## NaSbO2F2 in P2_1/c, no. 14
r2SCAN shifted to the HSE06 gap results
absorption threshold for vertical transitions at α = 1 μm⁻¹: 4.80 eV
calculated excess of the optical onset over the energy gap: 0.26 eV
absorption threshold for vertical transitions at α = 10 μm⁻¹: 5.46 eV
direct contribution to the absorption coefficient at 589 nm: 0.00 per μm
ideal PCE at 0.5 μm absorber thickness (direct transitions only): 0.0 %

## ordered KI0.8Cl0.2 in Immm, no. 71
r2SCAN shifted to the HSE06 gap + spin-orbit coupling results
absorption threshold for vertical transitions at α = 1 μm⁻¹: 4.80 eV
calculated excess of the optical onset over the energy gap: 0.09 eV
absorption threshold for vertical transitions at α = 10 μm⁻¹: 5.87 eV
direct contribution to the absorption coefficient at 589 nm: 0.00 per μm
ideal PCE at 0.5 μm absorber thickness (direct transitions only): 0.0 %

## BiTaF8 in P2_1/m, no. 11
r2SCAN shifted to the HSE06 gap + spin-orbit coupling results
absorption threshold for vertical transitions at α = 1 μm⁻¹: 5.89 eV
calculated excess of the optical onset over the energy gap: 0.05 eV
absorption threshold for vertical transitions at α = 10 μm⁻¹: 6.10 eV
direct contribution to the absorption coefficient at 589 nm: 0.00 per μm
ideal PCE at 0.5 μm absorber thickness (direct transitions only): 0.0 %

## C12H17NO3 in P-1, no. 2
r2SCAN+rVV10 shifted to the HSE06 gap results
absorption threshold for vertical transitions at α = 1 μm⁻¹: 4.90 eV
calculated excess of the optical onset over the energy gap: 0.02 eV
absorption threshold for vertical transitions at α = 10 μm⁻¹: 4.93 eV
direct contribution to the absorption coefficient at 589 nm: 0.00 per μm
ideal PCE at 0.5 μm absorber thickness (direct transitions only): 0.0 %

## CsK3Se2 in Pmc21
r2SCAN+rVV10 shifted to the HSE06 gap results
absorption threshold for vertical transitions at α = 1 μm⁻¹: 3.16 eV
calculated excess of the optical onset over the energy gap: 0.14 eV
absorption threshold for vertical transitions at α = 10 μm⁻¹: 4.01 eV
direct contribution to the absorption coefficient at 589 nm: 0.00 per μm
ideal PCE at 0.5 μm absorber thickness (direct transitions only): 3.1 %

## CsZn2(BO3)Cl2 in R32, no. 155
r2SCAN shifted to the HSE06 gap results
absorption threshold for vertical transitions at α = 1 μm⁻¹: 6.02 eV
calculated excess of the optical onset over the energy gap: 0.38 eV
absorption threshold for vertical transitions at α = 10 μm⁻¹: 6.78 eV
direct contribution to the absorption coefficient at 589 nm: 0.00 per μm
ideal PCE at 0.5 μm absorber thickness (direct transitions only): 0.0 %

## CsNpTaO6 in Imma, no. 74
r2SCAN shifted to the HSE06 gap results
absorption threshold for vertical transitions at α = 1 μm⁻¹: 3.93 eV
calculated excess of the optical onset over the energy gap: 0.50 eV
absorption threshold for vertical transitions at α = 10 μm⁻¹: 4.18 eV
direct contribution to the absorption coefficient at 589 nm: 0.00 per μm
ideal PCE at 0.5 μm absorber thickness (direct transitions only): 0.1 %

## NH4Sm(C2O4)(SO4)·H2O in P2_1/c, no. 14
r2SCAN+rVV10 shifted to the HSE06 gap results
remark: 4f levels left out
absorption threshold for vertical transitions at α = 1 μm⁻¹: 5.38 eV
calculated excess of the optical onset over the energy gap: 0.14 eV
absorption threshold for vertical transitions at α = 10 μm⁻¹: 6.53 eV
direct contribution to the absorption coefficient at 589 nm: 0.00 per μm
ideal PCE at 0.5 μm absorber thickness (direct transitions only): 0.0 %

## Na2PuBr5 in Cmcm, no. 63
r2SCAN+rVV10 shifted to the HSE06 gap results
absorption threshold for vertical transitions at α = 1 μm⁻¹: 3.66 eV
calculated excess of the optical onset over the energy gap: 0.16 eV
absorption threshold for vertical transitions at α = 10 μm⁻¹: 6.13 eV
direct contribution to the absorption coefficient at 589 nm: 0.00 per μm
ideal PCE at 0.5 μm absorber thickness (direct transitions only): 0.3 %

## Na2MgMnCl6 in R3, no. 146
r2SCAN+U shifted to the HSE06 gap results
absorption threshold for vertical transitions at α = 1 μm⁻¹: 5.69 eV
calculated excess of the optical onset over the energy gap: 0.01 eV
absorption threshold for vertical transitions at α = 10 μm⁻¹: 6.40 eV
direct contribution to the absorption coefficient at 589 nm: 0.00 per μm
ideal PCE at 0.5 μm absorber thickness (direct transitions only): 0.0 %

## CaLa2HfO6 in R3, no. 146
r2SCAN shifted to the HSE06 gap results
absorption threshold for vertical transitions at α = 1 μm⁻¹: 6.18 eV
calculated excess of the optical onset over the energy gap: 0.12 eV
absorption threshold for vertical transitions at α = 10 μm⁻¹: 6.35 eV
direct contribution to the absorption coefficient at 589 nm: 0.00 per μm
ideal PCE at 0.5 μm absorber thickness (direct transitions only): 0.0 %

## K2MgFeCl6 in C2/m, no. 12
r2SCAN+U shifted to the HSE06 gap results
absorption threshold for vertical transitions at α = 1 μm⁻¹: 4.87 eV
calculated excess of the optical onset over the energy gap: 0.93 eV
absorption threshold for vertical transitions at α = 10 μm⁻¹: 5.27 eV
direct contribution to the absorption coefficient at 589 nm: 0.00 per μm
ideal PCE at 0.5 μm absorber thickness (direct transitions only): 0.0 %

## ZrF4·3H2O in P-1, no. 2
r2SCAN+rVV10 shifted to the HSE06 gap results
absorption threshold for vertical transitions at α = 1 μm⁻¹: 7.74 eV
calculated excess of the optical onset over the energy gap: 0.09 eV
absorption threshold for vertical transitions at α = 10 μm⁻¹: 8.19 eV
direct contribution to the absorption coefficient at 589 nm: 0.00 per μm
ideal PCE at 0.5 μm absorber thickness (direct transitions only): 0.0 %

## Rb2KAl3F12 in R-3m, no. 166
r2SCAN shifted to the HSE06 gap results
absorption threshold for vertical transitions at α = 1 μm⁻¹: 9.32 eV
calculated excess of the optical onset over the energy gap: 0.09 eV
absorption threshold for vertical transitions at α = 10 μm⁻¹: 10.58 eV
direct contribution to the absorption coefficient at 589 nm: 0.00 per μm
ideal PCE at 0.5 μm absorber thickness (direct transitions only): 0.0 %

## C4H8F4O2Te in C2/c, no. 15
r2SCAN+rVV10 shifted to the HSE06 gap results
absorption threshold for vertical transitions at α = 1 μm⁻¹: 5.31 eV
calculated excess of the optical onset over the energy gap: 0.02 eV
absorption threshold for vertical transitions at α = 10 μm⁻¹: 5.52 eV
direct contribution to the absorption coefficient at 589 nm: 0.00 per μm
ideal PCE at 0.5 μm absorber thickness (direct transitions only): 0.0 %

## C6H12CuN4OS2 in Cc, no. 9
r2SCAN+rVV10 shifted to the HSE06 gap results
absorption threshold for vertical transitions at α = 1 μm⁻¹: 3.64 eV
calculated excess of the optical onset over the energy gap: 0.01 eV
absorption threshold for vertical transitions at α = 10 μm⁻¹: 6.06 eV
direct contribution to the absorption coefficient at 589 nm: 0.00 per μm
ideal PCE at 0.5 μm absorber thickness (direct transitions only): 0.7 %